Computed values

DFT (PBEsol) gives trigonal ZrTa3Al2C2 (P3m1, trigonal) a cell volume V of 117.8 Å³ and a number of atoms in the cell of 8. r²SCAN+rVV10 gives rhombohedral SrZn (R-3m, rhombohedral) a cell volume V (hexagonal axes) of 406.2 Å³ and a number of formula units Z of 6. r2SCAN meta-GGA gives cubic YAuPd4 (F-43m, cubic) a cell volume V of 416.7 Å³ and a number of formula units Z of 4. MACE-MPA-0 (machine-learned potential) gives Ti3C2 MXene (P63/mmc, hexagonal) a cell volume V (10 atoms) of 126.0 Å³. r²SCAN+rVV10 predicts that α-tetraarsenic tetrasulfide has a cell volume V of 789.8 Å³ and a number of atoms in the cell of 32. r2SCAN meta-GGA gives Ba3ZrOs2O9 (P63/mmc) a cell volume V of 419.4 Å³, a number of formula units Z of 2 and a volume per atom of 13.98 Å³. HSE06 hybrid DFT gives rhombohedral Sn2CGe (R3m, rhombohedral) a cell volume V (hexagonal axes) of 524.7 Å³ and a number of formula units Z of 6. HSE06 hybrid DFT gives rhombohedral YScN2 (R-3m, rhombohedral) a cell volume V (hexagonal axes) of 154.8 Å³, a number of formula units Z of 3 and a volume per atom of 12.90 Å³. optPBE-vdW predicts that rhombohedral Hf3Zr3PtLi (R3, rhombohedral) has a cell volume V (hexagonal axes, 24 atoms) of 494.6 Å³. PET-OMat-S (machine-learned potential) predicts that orthorhombic Au4CuIn2Sn (Pmm2, orthorhombic) has a cell volume V of 164.7 Å³ and a number of formula units Z of 1. HSE06 hybrid DFT gives hexagonal V2CSb (P63/mmc, hexagonal) a cell volume V of 106.4 Å³ and a number of atoms in the cell of 8. r2SCAN meta-GGA predicts that Rb4SiO4 (P42/nmc) has a cell volume V (18 atoms) of 346.7 Å³. DFT (PBEsol) predicts that rhombohedral ordered Mg0.6Zn0.4S (R3m, rhombohedral) has a cell volume V (hexagonal axes, 30 atoms) of 634.7 Å³ and a volume per atom of 21.16 Å³. DFT (PBEsol) predicts that hexagonal KAu2 (P6/mmm, hexagonal) has a cell volume V (Z = 1) of 82.33 Å³. DFT (PBE) gives W6Cr7 (R-3m) a cell volume V (hexagonal axes, 39 atoms) of 536.2 Å³. r²SCAN+rVV10 predicts that triclinic C6H6ClO2PSn (P-1, triclinic) has a cell volume V of 410.7 Å³, a number of formula units Z of 2 and a volume per atom of 12.08 Å³. r²SCAN+rVV10 predicts that monoclinic CuI2Cl (P21/m, monoclinic) has a cell volume V of 234.9 Å³, a number of atoms in the cell of 8 and a volume per atom of 29.36 Å³. r2SCAN meta-GGA predicts that trigonal CaMgPd2Si2 (P-3m1, trigonal) has a cell volume V of 109.3 Å³ and a number of atoms in the cell of 6. r²SCAN+D3(BJ) predicts that CaMg2Cu2 (C2/m) has a cell volume V of 207.1 Å³ and a number of formula units Z of 2. rev-vdW-DF2 gives trigonal Sn3Se4Te2 (P-3m1, trigonal) a cell volume V (9 atoms) of 252.5 Å³. r2SCAN meta-GGA gives Ba2GdNbO6 (I4/m) a cell volume V of 307.4 Å³ and a number of formula units Z of 2. MACE-MPA-0 (a learned potential that was trained on PBE), at its own relaxed structure and not DFT's gives rock-salt hafnium carbide a cell volume V of 100.6 Å³ and a number of formula units Z of 4. SevenNet-0 (machine-learned potential) gives Au3Ag2Cu2Al2 (P3m1) a cell volume V (Z = 1) of 143.2 Å³. r2SCAN meta-GGA predicts that tetragonal KHg4 (I4/mmm, tetragonal) has a cell volume V (10 atoms) of 304.1 Å³ and a volume per atom of 30.41 Å³.